{"formula": "monoclinic CoIr2Ge4", "sg": "No. 12", "xc": "SevenNet-l3i5 (machine-learned potential)", "conventional cell volume (14 atoms) [Å³]": 221.0, "volume per atom [Å³]": 15.79}
{"formula": "monoclinic Ag3SnSe2S2", "sg": "No. 5", "xc": "r2SCAN+rVV10", "conventional cell volume (Z = 2) [Å³]": 399.7}
{"formula": "tetragonal Ge17Se2", "sg": "No. 115", "xc": "r2SCAN+rVV10", "conventional cell volume (Z = 1) [Å³]": 442.9, "volume per atom [Å³]": 23.31}
{"formula": "monoclinic Hf4CS5", "sg": "No. 12", "xc": "r2SCAN meta-GGA", "conventional cell volume [Å³]": 376.0, "number of formula units Z": 2}
{"formula": "chalcopyrite silver aluminium telluride", "xc": "r2SCAN meta-GGA", "conventional cell volume (16 atoms) [Å³]": 491.7}
{"formula": "monoclinic K3NaAu2As2", "sg": "No. 6", "xc": "r2SCAN meta-GGA", "conventional cell volume [Å³]": 223.3, "number of formula units Z": 1}
{"formula": "rhombohedral ZnSiO3 (zinc metasilicate)", "sg": "No. 161", "xc": "rigid-ion Morse (force field)", "conventional cell volume (hexagonal axes, Z = 6) [Å³]": 265.5, "volume per atom [Å³]": 8.852}
{"formula": "tetragonal RbMgBi", "sg": "No. 129", "xc": "SevenNet-0 (machine-learned potential)", "conventional cell volume (6 atoms) [Å³]": 225.9}
{"formula": "monoclinic HfGe2SiO8", "sg": "No. 6", "xc": "MACE-MPA-0 (machine-learned potential)", "conventional cell volume [Å³]": 119.4, "number of atoms in the cell": 12}
{"formula": "tetragonal GaPO4 (gallium orthophosphate)", "sg": "No. 82", "xc": "r2SCAN meta-GGA", "conventional cell volume [Å³]": 178.4, "number of formula units Z": 2, "volume per atom [Å³]": 14.87}
{"formula": "hexagonal LiSm3SiS7", "sg": "No. 173", "xc": "HSE06 hybrid DFT", "conventional cell volume (Z = 2) [Å³]": 496.3}
{"formula": "tetragonal Ir (iridium)", "sg": "No. 139", "xc": "TPSS", "conventional cell volume [Å³]": 29.52, "number of atoms in the cell": 2}
{"formula": "cubic ZnIn2", "sg": "No. 225", "xc": "OFR2", "conventional cell volume (Z = 4) [Å³]": 272.9}
{"formula": "La2Pd5Pt7Sb2", "sg": "Fmm2", "xc": "PET-MAD-S 1.6 (machine-learned potential)", "conventional cell volume [Å³]": 1127, "number of formula units Z": 4}
{"formula": "hexagonal HfV", "sg": "No. 187", "xc": "GGA-PBEsol", "conventional cell volume (Z = 1) [Å³]": 35.43}
{"formula": "monoclinic Ni2FeGe", "sg": "No. 11", "xc": "r2SCAN meta-GGA", "conventional cell volume [Å³]": 92.16, "number of atoms in the cell": 8}